DFT results

[r2SCAN with spin–orbit coupling] Zr2Ni2AlSb (I-42d), n-type conduction (remark: The undoped crystal's own electrons and holes change the coefficient by 10 μV/K or more up to 10¹⁸ per cm³ at 600 K and up to 10¹⁹ at 900 K, and the second set's often at heavier doping and lower temperature too. Those values hang on the gap, and on giving electrons and holes the same relaxation time. HSE06 gives these bands a gap of 0.71 eV): Seebeck coefficient at 900 K and a carrier concentration of 1e+18 cm⁻³ = -327 μV K⁻¹, Seebeck coefficient at 900 K and a carrier concentration of 1e+19 cm⁻³ = -386 μV K⁻¹, Seebeck coefficient at 900 K and a carrier concentration of 1e+20 cm⁻³ = -314 μV K⁻¹, Seebeck coefficient at 900 K and a carrier concentration of 1e+21 cm⁻³ = -136 μV K⁻¹
[r2SCAN+SOC] BaMgSeS (Pmm2): computed energy band gap = 2.5 eV
[r2SCAN+U] Li2AlVO4 (P-1): atomic volume = 9 Å^3/atom
[r2SCAN+rVV10] Li4CdZnIn4Se4S6 (P21/m), (0 0 1) surface plane: E_vac − E_VBM (semilocal DFT) = 6.80 eV, surface electron affinity at the semilocal level = 4.95 eV
[HSE06] wolframite-type GaTaO4, vacant Ta site (Va_{Ta}): E(3+/2+) - E_VBM = 1.08 eV, E_CBM - E(3+/2+) = 4.11 eV, acceptor ionization energy (0/-) = 2.10 eV, E_CBM - E(0/-) = 3.08 eV, E(-/5-) - E_VBM = 2.63 eV, E_CBM - E(-/5-) = 2.55 eV
[r2SCAN+rVV10] Zr2As (I4/mmm), under an applied pressure of 16 GPa: density of states N(E) averaged over approximately E_F ± 0.2 eV = 0.498 states/eV per atom
[r2SCAN+U] Li2Fe2TiO5 (P1): nearest-neighbour Ti–O distance = 1.90 Å, nearest-neighbour Li–O distance = 2.01 Å, nearest-neighbour Fe–O distance = 2.03 Å
[r2SCAN] Ba2Ir12Si7 (P-6): absorption cross section per unit volume of a small sphere in water from 400 to 700 nm = 13 μm²/μm³, absorption cross section per unit volume of a small sphere in water from 700 to 1350 nm = 4.1 μm²/μm³
[r2SCAN] AlNbO4 (Pbcn): atomic volume = 10 Å^3/atom
[r2SCAN] Pr2MoC2 (P42/mnm): phonon energy at which the cumulative resistivity at 77 K reaches 50% of its total = 14 meV
[r2SCAN+rVV10] Pm-3m TiRu(110) on F-43m GaP(110): minimum interfacial distance = 2.38 Å, interface dipole = -0.0512 eV
[r2SCAN] K2In2SnO6 (Cmcm): net magnetization = 0.0 μ_B/atom
[r2SCAN+rVV10] YSbI6 (C2): EFG tensor eigenvalue V_zz for Y = 0.174 ×10²¹ V/m², η of the EFG at Y = 0.57, EFG tensor eigenvalue V_zz for Sb = -1.21 ×10²¹ V/m², η of the EFG at Sb = 0.32, magnitude of the Sb quadrupole coupling constant = 15.9 MHz, highest-frequency Sb NQR line = 4.69 MHz
[r2SCAN+rVV10 with HSE06 band edges] PbC12N4H10Br2 (P-1), vacant C site (Va_{C}), Wyckoff position 2i (0.09, 0.31, 0.88), chemical potentials set by the decomposition products (remark: From another starting structure this defect rearranged the whole cell, so a lower form exists, its energies are upper limits, and its levels may be wrong; Its formation energy is below zero at every Fermi level, so either the crystal takes up this defect in bulk, or a competing phase that would limit it isn't listed): defect formation enthalpy with the Fermi energy at midgap = -0.16 eV
[r2SCAN with HSE06 band edges] NaLuS2 (R-3m), S self-interstitial (S_{i}), growth conditions most conducive to defect formation: defect formation enthalpy with the Fermi energy at midgap = 1.74 eV
[BLYP] Ti3WC2N2 (R-3m) (remark: doubtful: it includes the strain energy of another functional's geometry): formation enthalpy = -1.2 eV per atom
[r2SCAN+rVV10] C18H13N3O (P-1): number of electrons in occupied 2p states per N atom = 3.4, occupied N 2p band center relative to the valence band maximum = -4.37 eV
[r2SCAN] Ru2AlP (Cmcm): imaginary part of the dielectric constant due to interband transitions at 3 eV = 13, imaginary part of the dielectric constant due to interband transitions at 5 eV = 8.2
[r2SCAN] Ti4C2BiSb (P-6m2): mean Ti Bader volume = 9.9 Å3, mean C Bader volume = 14.6 Å3, mean Bi Bader volume = 28.1 Å3, mean Sb Bader volume = 26.4 Å3
[r2SCAN] BaY2Ag3 (P4/mmm): elastic stiffness constant C11 = 69.5 GPa, elastic stiffness constant C12 = 43.8 GPa, elastic stiffness constant C13 = 36.9 GPa, elastic stiffness constant C33 = 87.0 GPa, elastic stiffness constant C44 = 18.5 GPa, elastic stiffness constant C66 = 30.5 GPa
[r2SCAN] BaCa3(CO3)4 (R32): EFG tensor eigenvalue V_zz for Ba = -8.44 ×10²¹ V/m², η of the EFG at Ba = 0.00, magnitude of the Ba quadrupole coupling constant = 48.2 MHz, highest-frequency Ba NQR line = 24.1 MHz, EFG tensor eigenvalue V_zz for Ca = -1.08 ×10²¹ V/m², η of the EFG at Ca = 0.71
[r2SCAN with the coupling to phonons] rock-salt ScSe (Fm-3m): γ (r2SCAN, with SOC correction if any) = 6.94 mJ/(mol K²)
[r2SCAN] fluorite-type PtSn2 (Fm-3m): calculated density = 10.56 g cm⁻³, ΔE vs. competing phases = -12 meV per atom, cohesive energy of the solid = 4.51 eV per atom, D(E_F) = 0.30 per eV per atom
[r2SCAN+rVV10 with HSE06 band edges] monolayer ZrSe2 on IrO2(110) (remark: this method failed a lab check: a barrier's change between two contacts, against spectra): barrier height Φ_Bn = 0.674 eV, barrier height Φ_Bp = 0.368 eV